monoclinic ordered Hf0.5Zr0.5S1.25Te0.75 in Pm, two-dimensional structure, 1-layer slab by r2SCAN+D3(BJ) -> E_f -1.47 eV atom⁻¹
barium molybdate (101)/rhombohedral indium monoselenide (0001) stack by r2SCAN+rVV10 with HSE06 band edges -> VBO (BaMoO4 − InSe) -1.08 eV, CBO (BaMoO4 − InSe) 3.32 eV
rhombohedral Sc2 Th1 in R-3m by r2SCAN -> ρ_calc 6.56 g/cm3, energy relative to competing phases 33 meV atom⁻¹, atomisation energy per atom 4.62 eV atom⁻¹, Fermi-level density of states 1.35 per eV per atom
tetragonal ordered Ta0.5Nb0.5Rh in P4/mmm by r2SCAN -> tantalum 5d density of states at the Fermi energy per eV per tantalum atom 0.85, niobium 4d density of states at the Fermi energy per eV per niobium atom 1.00, rhodium 4d density of states at the Fermi energy per eV per rhodium atom 0.40
monoclinic Hf1 K2 Se3 in C2/m by r2SCAN+rVV10 -> energy above the ground-state hull 0.0 meV atom⁻¹, atomisation energy per atom 4.34 eV atom⁻¹, ρ_calc 4.91 g/cm3, ΔE_f with SOC -1.568 eV atom⁻¹
monoclinic Co2 Cu1 Fe1 Ge8 La4 in Cm, under 5 GPa by HSEsol+SOC -> DOS near E_F (about ±0.4 eV) 0.310 states/eV per atom
tetragonal Cu1 Hf2 W1 in P4/mmm, using the Ti2WCu cell parameters by HSE06 -> DOS near E_F (about ±0.2 eV) 0.583 states/eV per atom, avg. Fermi velocity v_F 5.943 10⁵ m/s
TaW2ReS8 in Amm2 by r2SCAN with independent particles and HSE06's gap, at 589 nm -> optical birefringence at λ = 589 nm (provided ħω is below the direct bandgap) 1.125, real part of the refractive index at 589 nm (provided the direct gap exceeds the photon energy) 3.64
monoclinic Al2 In1 Mg2 Rh1 in C2/m by r2SCAN+SOC -> DOS near E_F (about ±0.4 eV) 0.335 states/eV per atom
Al11O15N in P1, N on Al's site, site 1a at 0.52 0.24 0.86 by r2SCAN with HSE06 band edges (remark: further charges may be stable) -> number of unpaired spins in charge state +1 1, number of unpaired spins in charge state 0 0.00, number of unpaired spins in charge state -1 1, number of unpaired spins in charge state -2 2, number of unpaired spins in charge state -3 1
Co2Al3 in P-3m1, (01-12) surface by r2SCAN -> work function φ 4.66 eV
cubic Ba2 Fe1 O6 Sc1 in Fm-3m, for T = 300 K by r2SCAN+U -> cubic-to-harmonic force ratio in percent at classical thermal displacements 15, percentage contribution of four-phonon processes to the scattering of heat-carrying phonons 6, percentage contribution of tunneling to thermal conductivity 4
SrLa2Rh in P63/mmc by r2SCAN -> reflectance dip wavelength 490 nm, reflectivity at the dip 41 %
orthorhombic Ge1 Ta5 in Cmmm by LDA -> DOS near E_F (about ±0.4 eV) 0.820 states/eV per atom
tetragonal Ga1 Pd1 Si2 Sr1 in I-4m2 by r2SCAN -> size of the Pd NMR quadrupolar coupling C_Q 77.2 MHz, highest pure quadrupole resonance frequency of palladium 23.2 MHz, V_zz(Ga) -4.98 ×10²¹ V/m², electric field gradient asymmetry η at the gallium nucleus 0.00, size of the Ga NMR quadrupolar coupling C_Q 20.6 MHz, highest pure quadrupole resonance frequency of gallium 10.3 MHz
tetragonal Ge4 Ir3 Mg2 Ni1 in P-4m2 by r2SCAN -> stiffness matrix element C11 165 GPa, stiffness matrix element C12 123 GPa, stiffness matrix element C13 132 GPa, stiffness matrix element C33 272 GPa, stiffness matrix element C44 32.3 GPa, stiffness matrix element C66 51.9 GPa